{"formula": "Zr-Fe-Al compound ZrFeAl", "sg": "No. 38", "xc": "DFT (r2SCAN)", "cell volume (Z = 8) [Å³]": 387.8}
{"formula": "WTiSe3Te", "sg": "P-3m1", "xc": "r2SCAN+rVV10", "volume of the unit cell [Å³]": 273.3, "number of atoms in the cell": 12, "volume per atom [Å³]": 22.77}
{"formula": "α-quartz SiO2", "sg": "No. 154", "xc": "non-SCC DFTB (tight binding)", "unit cell volume (Z = 3) [Å³]": 110.6}
{"formula": "CoSeI", "sg": "No. 59", "xc": "r2SCAN+rVV10", "unit cell volume [Å³]": 143.6, "number of atoms in the cell": 6}
{"formula": "yttrium aluminum oxide Y3AlO", "sg": "No. 221", "xc": "DFT (LDA)", "unit-cell volume [Å³]": 99.20, "number of formula units Z": 1}
{"formula": "BaSr4N2Se2", "sg": "No. 12", "xc": "PBEsol0", "unit cell volume (Z = 2) [Å³]": 475.6}
{"formula": "LiBaB9O15", "sg": "No. 167", "xc": "r2SCAN+rVV10", "unit cell volume (hexagonal axes, Z = 6) [Å³]": 1767}
{"formula": "VSiC2", "sg": "P3m1", "xc": "PW91", "volume of the unit cell [Å³]": 89.53, "number of formula units Z": 2, "volume per atom [Å³]": 11.19}
{"formula": "Ga2PSb", "sg": "P3m1", "xc": "DFT (r2SCAN)", "cell volume V [Å³]": 97.56, "number of formula units Z": 1}
{"formula": "Zn-Al compound Zn2Al", "sg": "No. 71", "xc": "DFT-PBEsol", "unit-cell volume [Å³]": 89.98, "number of atoms in the cell": 6, "volume per atom [Å³]": 15.00}
{"formula": "SrSeO4", "sg": "No. 88", "xc": "MACE-MPA-0 (machine-learned potential)", "unit-cell volume (Z = 4) [Å³]": 353.2}
{"formula": "potassium titanium fluoride KTiF4", "sg": "No. 123", "xc": "r2SCAN+rVV10", "volume of the conventional unit cell [Å³]": 98.58, "number of formula units Z": 1, "volume per atom [Å³]": 16.43}
{"formula": "Mg-Sc-Hf compound Mg3Sc4Hf", "sg": "No. 123", "xc": "r2SCAN+rVV10+SOC", "cell volume V (8 atoms) [Å³]": 185.5}
{"formula": "In2B2NSb3", "sg": "No. 156", "xc": "DFT (LDA)", "volume of the conventional unit cell [Å³]": 163.5, "number of formula units Z": 1, "volume per atom [Å³]": 20.44}
{"formula": "Cd2SSe", "sg": "P-4m2", "xc": "LAK", "volume of the unit cell [Å³]": 114.1, "number of formula units Z": 1}
{"formula": "GeSiO4", "sg": "P2221", "xc": "HSE12", "unit cell volume [Å³]": 189.4, "number of formula units Z": 2}